First-principles data

r2SCAN meta-GGA run on AuSb3Sn2 in Cc, No. 9 finished: unit cell volume = 812.0 Å³, number of atoms in the cell = 24, volume per atom = 33.83 Å³
r2SCAN meta-GGA run on L12 Pt3Sn in Pm-3m, No. 221 finished: volume of the conventional unit cell (4 atoms) = 65.22 Å³, volume per atom = 16.30 Å³
HSE06+D3 run on Li2H6PtO6 in P-3 finished: unit cell volume = 109.1 Å³, number of formula units Z = 1
PET-OMat-S (machine-learned potential) run on BiCa2InS5 in Cmc21, No. 36 finished: cell volume V (36 atoms) = 865.5 Å³
HSE06 hybrid DFT run on CuF6NaNi in R3, No. 146 finished: unit cell volume (hexagonal axes, 27 atoms) = 327.0 Å³
revPBE+D3 run on Ru2Si2U in I4/mmm, No. 139 finished: unit-cell volume (Z = 2) = 157.5 Å³
r2SCAN meta-GGA run on hexagonal LiZnSb in P63mc finished: volume of the conventional unit cell (6 atoms) = 121.2 Å³
vdW-DF3-opt2 run on InN6ScW2 in Pm, No. 6 finished: volume of the conventional unit cell (10 atoms) = 141.3 Å³
DFT (PBEsol) run on O6TaTi2 in P42/mnm, No. 136 finished: unit cell volume (Z = 2) = 195.3 Å³
PET-OMAD-S (machine-learned potential) run on AgSe in Cccm, No. 66 finished: cell volume V (Z = 4) = 195.7 Å³
HSE06+D3 run on Al3In3S2Te4 in Cm, No. 8 finished: cell volume (Z = 2) = 756.3 Å³
HSE06+D3 run on europium(III) tungstate in C2/c, No. 15 (remark: D3 may have made this false) finished: cell volume V = 925.5 Å³, number of formula units Z = 4, volume per atom = 13.61 Å³
SevenNet-l3i5 (machine-learned potential) run on Ge2Lu in Cmmm, No. 65 (remark: doubtful: it relaxed to a cell whose proportions differ from the given one's by over 8%) finished: volume of the conventional unit cell = 243.6 Å³, number of atoms in the cell = 12
PET-OMat-S (machine-learned potential) run on NNbO in I41md, No. 109 finished: volume of the conventional unit cell = 164.0 Å³, number of formula units Z = 4
HSE06 hybrid DFT run on Al4As3In2Sb3 in P3m1, No. 156 finished: cell volume V (12 atoms) = 334.7 Å³, volume per atom = 27.89 Å³
r2SCAN+D3 run on Ba3P4S16Tb2 in Pbcn, No. 60 finished: unit-cell volume (100 atoms) = 2472 Å³, volume per atom = 24.72 Å³
r2SCAN+rVV10 run on Ta2Te2Se in C2/m finished: unit cell volume (20 atoms) = 498.4 Å³
MACE-MPA-0 (machine-learned potential) run on LaNi4Si in Cmmm finished: cell volume (Z = 2) = 172.2 Å³
SCAN run on ScNi4In in F-43m finished: unit cell volume = 315.1 Å³, number of formula units Z = 4
DFT (PBEsol) run on CuO in P42/mmc finished: unit cell volume (Z = 2) = 42.85 Å³
DFT (PBE) run on ilmenite-type CoMnO3 finished: volume of the unit cell (hexagonal axes, Z = 6) = 287.0 Å³
r2SCAN-L run on CaCuP in P63/mmc finished: unit-cell volume (6 atoms) = 109.7 Å³
DFT (PBEsol) run on Sc3Se2Te2 in C2/m, No. 12 finished: volume of the unit cell (Z = 2) = 346.5 Å³
r2SCAN meta-GGA run on PuGe3 in Pm-3m (remark: not the ground state) finished: unit-cell volume = 77.96 Å³, number of atoms in the cell = 4
Stillinger-Weber (force field) run on Cd4HgSe3Te2 in Cm, No. 8 finished: cell volume V = 604.0 Å³, number of atoms in the cell = 20, volume per atom = 30.20 Å³
MEAM (force field) run on Ti3Co7 in C2/m finished: volume of the unit cell (Z = 2) = 237.9 Å³
SevenNet-l3i5 (machine-learned potential) run on rhombohedral bismuth iron oxide in R3c, No. 161 (remark: not the ground state) finished: unit cell volume (hexagonal axes, 30 atoms) = 388.1 Å³, volume per atom = 12.94 Å³
DFT (PBE) run on GeSiZr2 in P21/m, No. 11 finished: conventional cell volume (8 atoms) = 146.5 Å³
HSE06 hybrid DFT run on Ba2Br2O4Pd3 in I4/mmm, No. 139 finished: volume of the conventional unit cell (Z = 2) = 489.3 Å³
r2SCAN meta-GGA run on Al16Hf6Ir7 in Fm-3m, No. 225 finished: volume of the conventional unit cell (Z = 4) = 1832 Å³
HSE06 hybrid DFT run on HfTa6TeO20 in P-4m2 finished: unit cell volume (28 atoms) = 383.6 Å³, volume per atom = 13.70 Å³
r2SCAN meta-GGA run on Ca2PdAu3In2 in P3m1 finished: cell volume = 174.5 Å³, number of formula units Z = 1, volume per atom = 21.81 Å³